SG4 gives the (11-20) surface plane of CoGe2PdSi2 (space group R3m) (5.9 Å thick film) an electronic density of states near the Fermi level (within about 0.2 eV) of 0.547 states/eV per atom.
DFT (r2SCAN) gives C2Hf2NZr (space group P6_3/mmc) a ΔHf of -1.36 eV/atom.
PBEsol+DMFT at 600 K with a fixed double counting predicts that Fe3Si5 (space group I4/mcm) (double counting: fixed, bands: pbesol, kelvin: 600) has a magnetic-ion share of the DMFT DOS at the gap edge where that share is smaller (0 if gapless or if a wide band sets the gap) of 0.00 %.
HSE06 with spin–orbit coupling predicts that holes in C2H4N8O2Rb2 (space group P2_1/c) has a maximum power factor per unit relaxation time (PF/τ) at 300 K of 9.6 ×10¹⁰ W/(m K² s), a maximum power factor per unit relaxation time (PF/τ) at 600 K of 13 ×10¹⁰ W/(m K² s) and a maximum power factor per unit relaxation time (PF/τ) at 900 K of 14 ×10¹⁰ W/(m K² s).
DFT (r2SCAN) predicts that the (20-21) surface plane of ScSe (space group P6_3/mmc) has an E_surf of 0.94 J/m2.
DFT (r2SCAN) predicts that Nb5Ru4Si4 (space group I4/m) has a niobium 4d occupation number per atom of 4.3, an EF-referenced center of mass of the occupied Nb 4d partial DOS of -2.53 eV, a ruthenium 4d occupation number per atom of 7.3, an EF-referenced center of mass of the occupied Ru 4d partial DOS of -3.22 eV, a silicon 3p occupation number per atom of 2.8 and an EF-referenced center of mass of the occupied Si 3p partial DOS of -3.91 eV.
M06-2X predicts that Cs2Sn2Cl5I (space group Amm2) (-1% biaxial strain in the (001) plane) has a computed bandgap of 4.08 eV.
DFT (r2SCAN) predicts that Re3Ru (space group P2_1/m) has a cell volume per atom of 14.5 A^3/atom.
r²SCAN+rVV10 predicts that HfNa3Pu2Se6 (space group C2/m) has a saturation magnetic polarisation Js of 0.43 T and a spin polarisation at the Fermi level of 100 %.
evGW0@r²SCAN gives InGaAlSb3 (space group Cm) (+1.5% uniaxial strain along [001]) a computed bandgap of 1.12 eV.
DFT (r2SCAN) predicts that KZn13 (space group Fm-3c) has an EFG tensor eigenvalue Vzz for K of 0.00 ×10²¹ V/m².
DFT (r2SCAN) gives LaMg5Ag4 (space group P4/mmm) a free-carrier plasma frequency of 5.55 eV, an RMS Fermi velocity of 6.84 ×10⁵ m/s, a λ × ρ0 of 12.1 ×10⁻¹⁶ Ω m², a minimum plasma frequency of 4.09 eV, a highest plasma frequency ωp in any direction of 6.16 eV and a resistivity–mean free path product along the best axis of 10.3 ×10⁻¹⁶ Ω m².
hybrid DFT (HSE06) gives C11H9NO2Se (space group P-1) a computed lowest direct bandgap of 4.91 eV and a bandgap calculated with spin–orbit coupling (SOC) of 4.85 eV.
r²SCAN+rVV10 shifted to the HSE06 gap predicts that Pb2CdO2Cl2 (space group C2/m) has a refractive index in the long-wavelength limit of 2.13, an ε_inf of 4.54, a refractive index at 589 nm of 2.21, a Δn (long-wavelength limit) of 0.057, an optical anisotropy Δn (589 nm) of 0.056 and a νd of 20.
r²SCAN+rVV10 gives PdRhSe4 (space group P2/m) a C44 of 36.7 GPa, a C55 of 12.7 GPa, a C66 of 26.0 GPa, a C15 of 1.7 GPa, a C25 of -1.9 GPa and a C35 of 15.0 GPa.
DFT (r2SCAN) predicts that RhSi3Y2 (space group P6/mmm) has a 450 nm reflectance of 41 %, a 550 nm reflectance of 49 %, a 633 nm reflectance of 51 % and a 650 nm reflectance of 51 %.
r²SCAN+U predicts that spinel CdCr2O4 (space group Fd-3m) (T/K = 600) has a frequency below which phonons contribute 50% of κL in 100 nm grains of 138 cm⁻¹ and a frequency below which phonons contribute 90% of κL in 100 nm grains of 313 cm⁻¹.
r²SCAN+rVV10 with HSE06 band edges gives Fm-3m ZrO2(110) on P-31m Li2ZrF6(10-10) a hole barrier from the film into the substrate of 3.89 eV and an electron barrier from the substrate into the film of -0.10 eV.
MVS gives Co3Ir3Ta2 (space group Pm) (in the Mo2Ir3Co3 lattice) (remark: doubtful: the cells may be in different spin or electronic states, so their differences needn't come from the stated change) an electronic density of states near the Fermi level (within about 0.2 eV) of 0.641 states/eV per atom.
hybrid DFT (HSE06) predicts that Al2CaO10Si3 (space group Cc) has a computed lowest direct bandgap of 6.51 eV and a bandgap calculated with spin–orbit coupling (SOC) of 6.49 eV.
Ziman's formula (on r²SCAN's electron-phonon coupling, with PBEsol's spin-orbit correction) gives Al2LiPt (space group Fm-3m) (spin-orbit: if heavy) a temperature coefficient of the phonon-limited resistivity at 300 K (r2SCAN, with any spin-orbit correction) of 0.399 % per K.
DFT (r2SCAN) predicts that Au3CoSn4 (space group P-3m1) has an electronic density of states near the Fermi level (within about 0.2 eV) of 0.399 states/eV per atom, a Voigt–Reuss–Hill shear modulus of 33.25 GPa, a polycrystalline Young's modulus (Hill) of 89.79 GPa, an elastic constant C11 of 134.4 GPa, an elastic constant C12 of 87.15 GPa and an elastic constant C13 of 73.45 GPa.
HISS predicts that the (100) surface plane of CaInMg (space group P4/nmm) (4.4 Å thick film) has a computed bandgap of 0.00 eV.
hybrid DFT (HSE06) gives AcAlK2Se4 (space group P2/m) a computed bandgap of 1.53 eV.